{"compound": "BaSrZr2O6", "space_group": "I-42m", "method": "rigid-ion Morse (force field)", "unit-cell volume [Å³]": 290.4, "number of formula units Z": 2}
{"compound": "α-AgGaO2", "space_group": "R-3m", "method": "PBEsol+D3(BJ)", "unit cell volume (hexagonal axes) [Å³]": 140.2, "number of atoms in the cell": 12}
{"compound": "Ca2Pd3O5", "space_group": "Cmmm", "method": "r2SCAN", "unit-cell volume [Å³]": 1914, "number of atoms in the cell": 160, "volume per atom [Å³]": 11.96}
{"compound": "W3CoB4", "space_group": "Pmm2", "method": "r2SCAN", "unit-cell volume [Å³]": 78.16, "number of atoms in the cell": 8, "volume per atom [Å³]": 9.770}
{"compound": "Ti2V4MoWC4", "space_group": "Cm", "method": "MACE-MPA-0 (machine-learned potential)", "unit cell volume [Å³]": 283.7, "number of formula units Z": 2, "volume per atom [Å³]": 11.82}
{"compound": "Mn5B6", "space_group": "Cmmm", "method": "revTPSS", "unit cell volume [Å³]": 174.2, "number of formula units Z": 2, "volume per atom [Å³]": 7.920}
{"compound": "CaAg7Al5", "space_group": "Imm2", "method": "r2SCAN+rVV10", "unit cell volume (26 atoms) [Å³]": 452.4}
{"compound": "Ta3NiB5", "space_group": "P-62m", "method": "r2SCAN", "volume of the unit cell [Å³]": 88.38, "number of formula units Z": 1}
{"compound": "In4GaSb5", "space_group": "R3m", "method": "HISS", "cell volume V (hexagonal axes) [Å³]": 994.8, "number of formula units Z": 3, "volume per atom [Å³]": 33.16}
{"compound": "FeB-type LaSi", "space_group": "Pnma", "method": "PET-OMat (a learned potential that was trained on PBE), at its own relaxed structure and not DFT's", "cell volume V [Å³]": 205.2, "number of atoms in the cell": 8, "volume per atom [Å³]": 25.65}
{"compound": "CdHg5S2Te4", "space_group": "P3m1", "method": "PBEsol", "unit cell volume [Å³]": 376.5, "number of formula units Z": 1, "volume per atom [Å³]": 31.37}
{"compound": "Zr3ScAg4", "space_group": "I4mm", "method": "HISS+SOC", "cell volume (16 atoms) [Å³]": 322.4}
{"compound": "Rb2CdSbH", "space_group": "P2_1/m", "method": "PBEsol", "unit cell volume (Z = 2) [Å³]": 334.3, "volume per atom [Å³]": 33.43}
{"compound": "NaSrZn2GaSi", "space_group": "Fmmm", "method": "r2SCAN+rVV10", "conventional cell volume (48 atoms) [Å³]": 1121, "volume per atom [Å³]": 23.35}
{"compound": "Hf2SiN4", "space_group": "Fd-3m", "method": "MACE-MPA-0 (machine-learned potential)", "volume of the conventional unit cell (Z = 8) [Å³]": 646.8}
{"compound": "Hf5Ag", "space_group": "P4/mmm", "method": "LDA", "conventional cell volume [Å³]": 119.9, "number of formula units Z": 1, "volume per atom [Å³]": 19.98}
{"compound": "C7H13N5", "space_group": "P-1", "method": "r2SCAN+rVV10", "volume of the unit cell (Z = 2) [Å³]": 391.0, "volume per atom [Å³]": 7.820}
{"compound": "Na2LiAg2F5", "space_group": "Imm2", "method": "PBEsol", "unit cell volume (Z = 2) [Å³]": 253.1}
{"compound": "BaAg2PbSSe3", "space_group": "Cm", "method": "r2SCAN-L", "unit cell volume (16 atoms) [Å³]": 444.0, "volume per atom [Å³]": 27.75}
{"compound": "YAl4BN6", "space_group": "P3m1", "method": "AM05", "conventional cell volume (Z = 1) [Å³]": 129.3, "volume per atom [Å³]": 10.78}
{"compound": "Ti2CuAl", "space_group": "P4/mmm", "method": "SOGGA11", "unit cell volume (Z = 1) [Å³]": 63.89}
{"compound": "chalcopyrite ZnSiAs2", "space_group": "I-42d", "method": "r2SCAN", "conventional cell volume (Z = 4) [Å³]": 343.4}
{"compound": "Au3AgIn3Sb2", "space_group": "I-4m2", "method": "r2SCAN", "cell volume V [Å³]": 433.2, "number of atoms in the cell": 18, "volume per atom [Å³]": 24.07}
{"compound": "MgPbSe2", "space_group": "P4/mmm", "method": "r2SCAN", "unit cell volume [Å³]": 102.6, "number of atoms in the cell": 4}
{"compound": "rhodonite (MnSiO3)", "method": "r2SCAN+U", "unit-cell volume (50 atoms) [Å³]": 582.5}
{"compound": "LaGe", "space_group": "P2_1/m", "method": "r2SCAN", "unit cell volume [Å³]": 108.4, "number of atoms in the cell": 4}
{"compound": "Heusler VNi2Sn", "method": "PBEsol", "cell volume (Z = 4) [Å³]": 212.1}
{"compound": "CoPtAl2", "space_group": "Pmc2_1", "method": "optPBE-vdW", "conventional cell volume (Z = 2) [Å³]": 112.7}
{"compound": "Ga2SnTe4", "space_group": "I4", "method": "r2SCAN+rVV10", "cell volume V [Å³]": 440.3, "number of atoms in the cell": 14}
{"compound": "SmCoSi", "space_group": "P4/nmm", "method": "PBEsol", "unit cell volume [Å³]": 106.1, "number of formula units Z": 2}
{"compound": "Mg2GeO4", "space_group": "Fddd", "method": "MACE-MPA-0+D3(BJ) (machine-learned potential)", "unit-cell volume (Z = 8) [Å³]": 627.2}
{"compound": "Zn2STe", "space_group": "P3m1", "method": "r2SCAN", "unit cell volume (4 atoms) [Å³]": 95.84}